Computed values

1. CsCuCdSe2 in Cmme: DFT-LDA unit cell volume 548.5 Å³, number of formula units Z 4
2. CaMg4Y in P-6m2: PET-MAD-S 1.6 (machine-learned potential) unit cell volume 328.6 Å³, number of formula units Z 2
3. Sr2AgMg in Amm2: vdW-DF unit cell volume (8 atoms) 290.6 Å³
4. Zn3Sn3Sb6O16 in Pccm: r2SCAN meta-GGA unit cell volume (Z = 2) 887.6 Å³
5. GaAl3Sb3As in Pmm2: r2SCAN+D4 unit cell volume 218.8 Å³, number of formula units Z 1
6. GeSiS3 in P21/c: r2SCAN+D4 unit cell volume (Z = 4) 468.0 Å³, volume per atom 23.40 Å³
7. RuMo5Al2 in P-4m2: r2SCAN meta-GGA unit cell volume (8 atoms) 119.3 Å³
8. CaCdZnO3 in P21/m: HSE06 hybrid DFT unit cell volume (Z = 2) 146.0 Å³
9. Pb4Bi2IBr in P2/m: PET-MAD-S 1.6 (machine-learned potential) unit cell volume 296.7 Å³, number of atoms in the cell 8, volume per atom 37.09 Å³
10. hexagonal close-packed yttrium: r2SCAN meta-GGA unit cell volume (2 atoms) 67.01 Å³
11. TaNb2Mo3 in P4/mmm: DFT (PBEsol) unit cell volume 97.81 Å³, number of formula units Z 1, volume per atom 16.30 Å³
12. antiperovskite Lu3InN in Pm-3m: DFT-LDA unit cell volume (5 atoms) 95.26 Å³, volume per atom 19.05 Å³
13. MgTl2CdF6 in P4/mmm: PET-MAD-S 1.6 (machine-learned potential) unit cell volume 154.1 Å³, number of formula units Z 1, volume per atom 15.41 Å³
14. TlCaI3 in Pnma: r2SCAN+rVV10 unit cell volume 790.2 Å³, number of formula units Z 4
15. manganese dihydride (MnH2) in P41212: r2SCAN meta-GGA unit cell volume 118.4 Å³, number of atoms in the cell 12
16. NiTa2O6 in P42/mnm: PBE+D3 unit cell volume (18 atoms) 205.0 Å³
17. Cu2InGaTe4 in I-42m: r2SCANh unit cell volume (16 atoms) 458.7 Å³
18. LaAuSe2 in C2/m: rMS-RPBEl unit cell volume (8 atoms) 258.9 Å³, volume per atom 32.36 Å³
19. CdZn3Se4 in P-4m2: PET-MAD-S 1.6 (machine-learned potential) unit cell volume (8 atoms) 193.3 Å³
20. MoC2 in P63/mmc: r2SCAN meta-GGA unit cell volume 107.6 Å³, number of atoms in the cell 12
21. PdSn4 in Ccce: r2SCAN meta-GGA unit cell volume (Z = 4) 481.1 Å³
22. double perovskite Ba2MgMoO6: MACE-MPA-0 (machine-learned potential) unit cell volume 551.7 Å³, number of formula units Z 4, volume per atom 13.79 Å³
23. Ti2Si2O7 in C2/m: r2SCAN+U unit cell volume 243.3 Å³, number of atoms in the cell 22
24. cubic double perovskite barium magnesium tungstate: MACE-MPA-0 (machine-learned potential) unit cell volume 557.0 Å³, number of atoms in the cell 40
25. CsK2AsS4 in I-42m: r2SCAN+rVV10 unit cell volume 523.7 Å³, number of formula units Z 2, volume per atom 32.73 Å³
26. CuZr3Te6 in P21/m: DFT (PBEsol) unit cell volume (20 atoms) 543.6 Å³
27. Sr2TmRuO6 in P21/c: r2SCAN meta-GGA unit cell volume 268.0 Å³, number of formula units Z 2
28. B2 PdIn: r2SCAN meta-GGA unit cell volume (Z = 1) 34.86 Å³
29. titanium monosilicide (TiSi) in Cmmm: LAK unit cell volume (4 atoms) 58.77 Å³
30. beta-SrSi2 in I41/amd: SevenNet-0 (machine-learned potential) unit cell volume (Z = 4) 278.4 Å³
31. barium hexafluorozirconate (BaZrF6) in Fm-3m: r2SCAN meta-GGA unit cell volume (Z = 4) 783.6 Å³
32. Ti3TaRu4 in P4/mmm: r2SCAN meta-GGA unit cell volume (Z = 1) 117.9 Å³